| compound | symmetry | system | theory | cleavage energy Ecl [J/m2] |
|---|---|---|---|---|
| Ge4SSe3 | P21/m | atomically thin sheet, 3L | rVV10 | 0.5 |
| InSiS3 | P-31m | sheet, 2 layers | r²SCAN+D3(BJ) | 0.3 |
| CuBiSeTe | R-3m | atomically thin sheet, 1L nanosheet | HSE06+D3 | 0.2 |
| Hf3TiS4Se4 | Pm | atomically thin sheet, 1L nanosheet | SevenNet-0+D3(BJ) (machine-learned potential) | 0.4 |